Simulation summary

formula, space group, theory, constant-volume heat capacity at 50 K [J/(mol K)], constant-volume heat capacity at 100 K [J/(mol K)], constant-volume heat capacity at 200 K [J/(mol K)], constant-volume heat capacity at 298 K [J/(mol K)], constant-volume heat capacity at 600 K [J/(mol K)], constant-volume heat capacity at 1000 K [J/(mol K)], observed
fluorite-type platinum dialuminide (PtAl2), -, r2SCAN, 15.9, 37.8, 60.9, 67.8, 72.9, 74.1, -
ordered AgAlTe₀.₅S₁.₅, C2, r2SCAN, 32.8, 56.0, 80.4, 89.6, 96.8, 98.8, -
delafossite CuCoO2, R-3m, r2SCAN+U, 10.0, 25.6, 52.4, 70.4, 90.4, 96.0, -
Sc₂(TeO₃)₃ (scandium tellurite), P6₃/m, r2SCAN, 60, 130, 221, 269, 322, 339, -
calcium metaborate-I (CaB2O4), -, r2SCAN, 15.4, 44.1, 79.8, 102.9, 142.1, 160.3, heat capacity 104 J/(mol K) (298 K)
Co₃Mg₂O₈, P6₃mc, r2SCAN+U, 12, 55, 155, 221, 291, 312, -
In₂TeO₆ (indium tellurate), P321, r2SCAN, 24.3, 67.5, 130.5, 166.5, 206.1, 217.8, -
BaSnTe2, P21/c, r2SCAN+rVV10, 61.2, 86.4, 96.0, 98.0, 99.2, 99.6, -
In₃Ni₂, P-3m1, r2SCAN, 45.0, 90.0, 114.0, 119.5, 123.5, 124.5, -
CeB₄O₈H₂Cl, Cc, r2SCAN+U, 30, 82, 157, 214, 310, 354, -
RhSbTe, P213, r2SCAN, 21.0, 49.8, 66.9, 71.1, 73.8, 74.4, -
MnRe₂O₈ (manganese(II) perrhenate), C2/m, r2SCAN+U+rVV10, 56, 111, 170, 201, 246, 263, -